[r2SCAN+rVV10] C5H5N3O4 in P21/c: electron effective mass along b = 11 m_0, effective electron mass at 3° to the a direction = 16 m_0
[r2SCAN+rVV10] C₆H₁₇Cl₃GeO₂P₂ in P-1, #2: effective electron mass at 7° to the a direction = 3.0 m_0, electron effective mass m_e* at 22° to [1−1−1] = 14 m_0, electron effective mass m_e* at 17° to [01−1] = 30 m_0
[r2SCAN+rVV10] K2Ag2BaCl6 in C2/m: m_e* (⊥ bc) = 0.43 m_0, electron effective mass along b = 0.54 m_0, m_e* along c = 0.61 m_0
[r2SCAN] FrCuF₃ in P4/mbm, #127: effective mass of electrons in the (001) plane = 8.4 m_0, m_e* along c = 1.7 m_0
[r2SCAN] BaZn₂H₆ in C2/m, #12: m_n* at 2° to the bc-plane normal = 0.32 m_0, effective mass m_n* for electrons 2° away from the c axis = 0.42 m_0, electron effective mass along b = 0.57 m_0
[r2SCAN] samarium oxide fluoride in R-3m, #166: effective mass of electrons in the (001) plane = 0.83 m_0
[r2SCAN+rVV10] C₂H₇NaO₄S₂ in Pna2₁, #33: m_e* along c = 0.63 m_0, electron effective mass along b = 0.64 m_0
[r2SCAN] Li4BeN2 in R-3m: effective mass of electrons in the (001) plane = 0.68 m_0, m_e* along c = 0.53 m_0
[r2SCAN+rVV10] CdIBr in P3m1: effective mass of electrons in the (001) plane = 0.27 m_0, m_e* along c = 0.29 m_0
[r2SCAN+rVV10] MgGaAlTeSe₃ in P1, #1: electron effective mass m_e* at 8° to [110] = 0.25 m_0, electron effective mass m_e* at 4° to [1−10] = 0.27 m_0, effective electron mass at 8° to the ab-plane normal = 0.39 m_0
[r2SCAN] Li₄ScSbO₆ in C2, #5: m_n* at 2° to the bc-plane normal = 0.60 m_0, electron effective mass along b = 0.61 m_0, effective mass m_n* for electrons 2° away from the c axis = 1.2 m_0
[r2SCAN] K₆Pb₂O₅ in P-1, #2: effective electron mass at 4° to the a direction = 0.67 m_0, effective mass m_n* for electrons 17° away from the c axis = 2.3 m_0, conduction-band effective mass 17° off the ac-plane normal = 3.1 m_0